Within r2SCAN+U, the (100) surface of CaNiP2O7 in P21/c (on: cation) is found to have an E_ads(CO) on a metal or metalloid ion of -0.58 eV, an E_ads(H2O) on a metal or metalloid ion of -0.98 eV and a ΔΔE_ads(CO − H2O) at a metal/metalloid ion site of 0.40 eV.